Crystal & Space group & Theory & Energy separation between the spin-up and spin-down valence band maxima [eV] & Opposite-spin CBM relative to the overall CBM [eV] \\
\hline
MnUF6·3H2O & C2/c & r2SCAN+U & 2.68 & 1.03 \\